{"compound": "hexagonal AlAuTi", "space_group": "P6₃/mmc", "method": "r²SCAN", "nearest-neighbour Au–Al distance [Å]": 2.54, "nearest-neighbour Ti–Ti distance [Å]": 2.92}
{"compound": "monoclinic TcK₂I₄Cl₂", "space_group": "C2/m", "method": "r²SCAN+rVV10", "nearest-neighbour Tc–Cl distance [Å]": 2.36, "nearest-neighbour Tc–I distance [Å]": 2.74, "nearest-neighbour K–Cl distance [Å]": 3.20}
{"compound": "monoclinic NiSr₂", "space_group": "C2/m", "method": "r²SCAN+rVV10", "nearest-neighbour Ni–Ni distance [Å]": 2.32, "nearest-neighbour Sr–Ni distance [Å]": 2.94}
{"compound": "monoclinic Cr₂MnNa₂O₆", "space_group": "C2/m", "method": "r²SCAN+U", "nearest-neighbour Mn–O distance [Å]": 1.91, "nearest-neighbour Cr–O distance [Å]": 1.99, "nearest-neighbour Na–O distance [Å]": 2.36}
{"compound": "trigonal AlGa₂Pt₂", "space_group": "P3̄m1", "method": "r²SCAN", "nearest-neighbour Pt–Ga distance [Å]": 2.50, "nearest-neighbour Pt–Al distance [Å]": 2.59}
{"compound": "monoclinic MnLi₂S₃", "space_group": "C2/m", "method": "r²SCAN", "nearest-neighbour Mn–S distance [Å]": 2.34, "nearest-neighbour Li–S distance [Å]": 2.46}
{"compound": "BaMg6Al2", "space_group": "P4/mmm", "method": "r²SCAN", "nearest-neighbour Al–Al distance [Å]": 2.69, "nearest-neighbour Mg–Al distance [Å]": 2.86, "nearest-neighbour Mg–Mg distance [Å]": 3.13, "nearest-neighbour Ba–Al distance [Å]": 3.66}
{"compound": "tetragonal Cu₂GeSe₄", "space_group": "I4̄2m", "method": "r²SCAN", "nearest-neighbour Cu–Se distance [Å]": 2.36, "nearest-neighbour Ge–Se distance [Å]": 2.39}